Crystal & Space group & Functional & Bulk modulus [GPa] \\
\hline
CsTlTi4V6O24 & R-3 & r2SCAN+U & 48 \\
C16H4N2S2F6 & P-1 & r2SCAN+rVV10 & 16 \\
Ca2CdSeO6 & R-3 & DFT (PBEsol) & 126 \\
BaVO2(SeO3)F & Pbca & r2SCAN meta-GGA & 44 \\
Cu3Pt9Al4 & Amm2 & SevenNet-l3i5 (machine-learned potential) & 199 \\
Y2RhPtAl4 & Amm2 & r2SCAN meta-GGA & 99 \\
K2AgPS4 & P-1 & r2SCAN+rVV10 & 24 \\
MgGa2Te2Se2 & C2 & r2SCAN+rVV10 & 36 \\